DFT results

monoclinic Ba3SbO6 in P21/c | r²SCAN | log moment slope with log volume 0.23 | hydrostatic bulk modulus 92.3 GPa
RaCe2VO5 in Immm | r2SCAN+U | electrons per atom (filled shells, O 2p) 4.9 | band centre from the valence band top (filled shells, O 2p) -4.45 eV
rhombohedral barium tin fluoride BaSnF6 in R-3 | r²SCAN | strongest Raman line 575 cm-1 | strongest Raman line percent of area 55 | strongest Raman line efficiency 60 ×10⁻⁹ per cm per sr | total Raman efficiency 110 ×10⁻⁹ per cm per sr | mean electronic permittivity 2.33
hexagonal strontium aluminum germanide Sr3Al4Ge2 in P-62m | r²SCAN | electrons per atom (filled shells, Al 3p) 2.3 | band centre from the Fermi level (filled shells, Al 3p) -2.97 eV | electrons per atom (filled shells, Ge 4s) 1.5 | band centre from the Fermi level (filled shells, Ge 4s) -8.19 eV | electrons per atom (filled shells, Ge 4p) 3.5 | band centre from the Fermi level (filled shells, Ge 4p) -2.00 eV